Computed values

According to Boltzmann equation in PET-MAD, on a structure that the potential relaxed and DFT didn't, anatase-type ZrO2 (temperature: 600) has a relative coherence contribution to the lattice thermal conductivity at 600 K (BTE, machine-learned potential) of 14 %, a four-phonon scattering fraction for heat-carrying phonons at 600 K (BTE, MLIP) of 22 % and a Λ_50 at 600 K (phonon BTE, MLIP) of 3.9 nm.